MgBi8Ca8K7Cl48 (#1) / GGA-PBEsol / mean atomic volume 31 Å³/atom